Calculated properties

## LaRhGe (#198)
DFT (r2SCAN) results
unit cell volume (Z = 4): 272.8 Å³

## CaAgGe2 (#11)
PET-OMat-S (machine-learned potential) results
unit cell volume (Z = 2): 175.3 Å³